Computed values

Task: estimate the r²SCAN+rVV10 result for AlC3NS2Cl5 in P-1, #2.
Answer: cell volume V 518.2 Å³ and number of formula units Z 2

Task: estimate the r²SCAN+rVV10 result for HgSiSe3 in I-42d, #122.
Answer: cell volume V (Z = 8) 1060 Å³ and volume per atom 26.50 Å³

Task: estimate the r²SCAN result for ScVO(BO3) in Pnma, #62.
Answer: cell volume V (Z = 4) 293.4 Å³ and volume per atom 10.48 Å³

Q: What does HSE06 give for Pt5Li in P4/mmm, #123?
A: The cell volume V (Z = 1) is 87.34 Å³.

Q: What does HSE06 give for Pb5Ge3O8 in Cm, #8?
A: The cell volume V (Z = 2) is 593.3 Å³.

Task: estimate the r²SCAN+D3(BJ)-ATM result for CaAu2In2 in I4/mmm, #139.
Answer: cell volume V 233.9 Å³ and number of atoms in the cell 10

Q: What does r²SCAN+rVV10 give for Cd(NH3)2F2 in C2/m, #12?
A: The cell volume V is 187.4 Å³ and the number of formula units Z is 2.

Task: estimate the r²SCAN result for Li2Sc2Hf3N6 in R-3m, #166.
Answer: cell volume V (hexagonal axes) 423.1 Å³ and number of atoms in the cell 39

Task: estimate the PBE result for AuLiSe in P4/mmm.
Answer: cell volume V (Z = 1) 70.76 Å³

Q: What does PBEsol give for SrCaCuN in Cmcm, #63?
A: The cell volume V is 330.3 Å³, the number of formula units Z is 4 and the volume per atom is 20.64 Å³.

Task: estimate the HSE06 result for FeB-type titanium monosilicide.
Answer: cell volume V (Z = 4) 116.2 Å³

Q: What does PET-MAD-S 1.6 (machine-learned potential) give for Cu2CdSnO4 in C2/m, #12?
A: The cell volume V is 223.2 Å³, the number of atoms in the cell is 16 and the volume per atom is 13.95 Å³.

Q: What does r²SCAN+D4 give for Al4O3(AsO4)2 in R32, #155?
A: The cell volume V (hexagonal axes, Z = 3) is 521.7 Å³.

Q: What does r²SCAN give for Nb7N12 in P-6, #174?
A: The cell volume V is 183.0 Å³ and the number of formula units Z is 1.

Task: estimate the r²SCAN result for SrAgSb in P-6m2, #187.
Answer: cell volume V 87.76 Å³ and number of atoms in the cell 3

Q: What does PBEsol give for Sn2SiGe5 in Cm, #8?
A: The cell volume V is 401.6 Å³, the number of atoms in the cell is 16 and the volume per atom is 25.10 Å³.

Q: What does AM05 give for Sc2AlGaN4 in Cm, #8?
A: The cell volume V is 162.8 Å³, the number of formula units Z is 2 and the volume per atom is 10.18 Å³.

Task: estimate the HSE06 result for NbPt in Pm-3m, #221.
Answer: cell volume V (Z = 1) 33.43 Å³ and volume per atom 16.71 Å³

Task: estimate the MACE-MPA-0 (machine-learned potential) result for Ti4Pd3Pt in Fmm2, #42.
Answer: cell volume V 498.9 Å³ and number of formula units Z 4

Q: What does r²SCAN+U give for NaYNiRuO6 in P21?
A: The cell volume V (Z = 2) is 220.8 Å³ and the volume per atom is 11.04 Å³.

Q: What does r²SCAN+D4 give for LiSi2As3 in Cc, #9?
A: The cell volume V is 506.6 Å³ and the number of formula units Z is 4.

Q: What does r²SCAN give for ScIr2In in P4/mmm, #123?
A: The cell volume V is 66.04 Å³ and the number of atoms in the cell is 4.

Task: estimate the PBEsol result for Pb3Sn3S4Se2 in C2/m, #12.
Answer: cell volume V (Z = 2) 613.2 Å³

Task: estimate the r²SCAN result for KLiZn(N3)4 in I222, #23.
Answer: cell volume V (Z = 2) 546.0 Å³ and volume per atom 18.20 Å³